Calculated properties

Se4Sn5 (space group P21/c), H interstitial by r2SCAN+rVV10, against HSE06's band edges => energy separation between the deepest defect level and the nearest band edge 0.03 eV, donor ionization energy 0.03 eV, acceptor level above the VBM 0.32 eV, defect formation energy of interstitial hydrogen in the +1 charge state for E_F at the top of the valence band 0.93 eV
ordered MgTe0.5Se0.5 (space group R3m), Li substitutional on Mg by r2SCAN+rVV10, against HSE06's band edges => energy separation between the deepest defect level and the nearest band edge 0.80 eV, acceptor level above the VBM 0.80 eV, classical energy barrier to non-radiative capture at the defect 0.95 eV, acceptor-related emission peak energy 1.35 eV
Bi3O6Sc (space group R-3), Al interstitial by r2SCAN, against HSE06's band edges => energy separation between the deepest defect level and the nearest band edge 0.96 eV
chalcopyrite As2MgSn, H interstitial by r2SCAN+rVV10, against HSE06's band edges => energy separation between the deepest defect level and the nearest band edge 0.25 eV, donor ionization energy 0.25 eV, acceptor level above the VBM 1.05 eV, defect formation energy of interstitial hydrogen in the +1 charge state for E_F at the top of the valence band 0.79 eV
F2OSb4Sr8 (space group I4/mmm), H interstitial by r2SCAN+rVV10, against HSE06's band edges => energy separation between the deepest defect level and the nearest band edge 0.56 eV, donor ionization energy 0.99 eV, acceptor level above the VBM 0.56 eV, defect formation energy of interstitial hydrogen in the +1 charge state for E_F at the top of the valence band 0.69 eV
stannite-type CdCu2GeTe4, H interstitial by r2SCAN+rVV10, against HSE06's band edges => energy separation between the deepest defect level and the nearest band edge 0.21 eV, donor ionization energy 0.21 eV, acceptor level above the VBM 0.47 eV, defect formation energy of interstitial hydrogen in the +1 charge state for E_F at the top of the valence band 1.40 eV
In4AsP3 (space group P-43m), interstitial O by r2SCAN+rVV10, against HSE06's band edges => energy separation between the deepest defect level and the nearest band edge 0.01 eV
monoclinic Cu2GeS3 (space group Cc), interstitial Al by r2SCAN, against HSE06's band edges => energy separation between the deepest defect level and the nearest band edge 0.13 eV
zinc-blende GaAs (space group F-43m), Ge on As's site by r2SCAN, against HSE06's band edges => energy separation between the deepest defect level and the nearest band edge 0.12 eV, dopant acceptor ionization energy E_A − E_V 0.12 eV
AsBePSi (space group Cc), antisite Be on the Si sublattice by r2SCAN, against HSE06's band edges => energy separation between the deepest defect level and the nearest band edge 0.36 eV